DFT results

formula; symmetry; theory; remark; result
cubic Nb₃Mo₅; Im-3m, #229; r²SCAN; -; "unit cell volume 262.7 Å³; number of formula units Z 2"
Ga4PAs3; P-43m; rSCAN; -; unit cell volume (8 atoms) 178.3 Å³
tetragonal EuAu₄Pb₆; I-42m, #121; PBE+U; -; "unit cell volume 655.4 Å³; number of atoms in the cell 22"
tetragonal Cd₂SO; P-4m2, #115; PET-OMat-S (machine-learned potential); -; "unit cell volume 84.65 Å³; number of atoms in the cell 4"
orthorhombic NaTaWSi₄As₂P₆; Pmma, #51; r²SCAN; -; unit cell volume (Z = 2) 601.2 Å³
Li2MnO2; P-3m1; r2SCAN+rVV10; -; "unit cell volume 45.00 Å³; number of formula units Z 1"
hexagonal Rb₂NaP; P6₃/mmc, #194; vdW-DF3-opt2; -; "unit cell volume 265.6 Å³; number of formula units Z 2"
orthorhombic Ba₂BiInS₅; Pnma, #62; r2SCAN+rVV10; -; unit cell volume (Z = 4) 1008 Å³
tetragonal potassium chloropalladite; I4/mmm, #139; MACE-MPA-0 (machine-learned potential); -; "unit cell volume 392.9 Å³; number of atoms in the cell 14; volume per atom 28.06 Å³"
monoclinic PdAl₃; P2₁/m, #11; EAM (force field); doubtful: it relaxed to a cell whose proportions differ from the given one's by over 8%; unit cell volume (8 atoms) 128.6 Å³
rhombohedral GaVC₂; R3m, #160; PET-OMat-S (machine-learned potential); -; "unit cell volume (hexagonal axes) 147.1 Å³; number of formula units Z 3; volume per atom 12.26 Å³"
tetragonal SrRhPdH₃; I4mm, #107; GGA-PBEsol; -; "unit cell volume 134.6 Å³; number of formula units Z 2; volume per atom 11.22 Å³"
hexagonal SnZnSe₂; P-6m2, #187; DFT-LDA; -; "unit cell volume 232.3 Å³; number of formula units Z 2"
trigonal CdHgSSe; P3m1, #156; MACE-MPA-0 (machine-learned potential); -; unit cell volume (4 atoms) 114.5 Å³
CsRbLi2Hg2Te4; Cmm2; GGA-PBEsol; -; "unit cell volume 682.5 Å³; number of formula units Z 2; volume per atom 34.12 Å³"
trigonal YbAl₂Ge₂; P-3m1, #164; r²SCAN; -; unit cell volume (5 atoms) 104.0 Å³
tetragonal lithium tetrafluoroaurate; I4/mcm, #140; r²SCAN; -; unit cell volume (24 atoms) 294.2 Å³
hexagonal NaAcSbH; P-6m2, #187; GGA-PBEsol; -; unit cell volume (Z = 1) 91.36 Å³
orthorhombic VFe₂Ni₉; Immm, #71; GGA-PBEsol; -; "unit cell volume (24 atoms) 255.3 Å³; volume per atom 10.64 Å³"
rhombohedral Ag₂TlBiCl₆; R3, #146; MACE-MPA-0 (machine-learned potential); -; unit cell volume (hexagonal axes, 30 atoms) 895.3 Å³
tetragonal YSc₂InC; P4/mmm, #123; GGA-PBEsol; -; "unit cell volume 99.38 Å³; number of atoms in the cell 5"
tetragonal MgIn₅Ga₂; I4/mmm, #139; r²SCAN; -; "unit cell volume 381.1 Å³; number of atoms in the cell 16"
trigonal SrAgZn₂Si₂; P-3m1, #164; DFT-LDA; -; "unit cell volume 109.3 Å³; number of atoms in the cell 6"
rocksalt carborundum; Fm-3m, #225; PBEsol+D3; -; "unit cell volume 65.58 Å³; number of atoms in the cell 8; volume per atom 8.198 Å³"
TaWAl6; Cmmm; PW91; -; "unit cell volume 249.6 Å³; number of atoms in the cell 16"
orthorhombic In₃Ga₈Al₃; Immm, #71; r²SCAN; -; unit cell volume (28 atoms) 547.4 Å³
Al2PAs; P3m1; GFN1-xTB (tight binding); -; "unit cell volume 257.8 Å³; number of formula units Z 3"
orthorhombic RhIr₃; Cmmm, #65; HSEsol+SOC; -; "unit cell volume 109.1 Å³; number of atoms in the cell 8; volume per atom 13.64 Å³"
tetragonal SnSb₂Te₄; I-4m2, #119; GGA-PBEsol; -; unit cell volume (14 atoms) 454.8 Å³
orthorhombic MgHg₂Se₂S; Cmc2₁, #36; r2SCAN+rVV10; -; "unit cell volume (24 atoms) 640.8 Å³; volume per atom 26.70 Å³"
hexagonal Co₆ZrSiGe₅; P6mm, #183; GGA-PBEsol; -; "unit cell volume 163.8 Å³; number of formula units Z 1"
monoclinic silver bismuth sulphide; C2/c, #15; r²SCAN; -; "unit cell volume (32 atoms) 755.5 Å³; volume per atom 23.61 Å³"